DFT results

[r2SCAN] tetragonal Cr1 Mn1 P2 Sr1 [I-4m2, #119]: G = 35.5 GPa, Young's modulus E = 88.7 GPa, Poisson's ratio = 0.25, ρ = 4.42 g/cm3, bulk modulus (K) = 57.8 GPa, A^U = 0.65
[r2SCAN] hexagonal Cd1 Pd1 Sm1 [P-62m, #189]: G = 25.0 GPa, Young's modulus E = 68.4 GPa, Poisson's ratio = 0.37, ρ = 9.18 g/cm3, bulk modulus (K) = 86.1 GPa, A^U = 0.34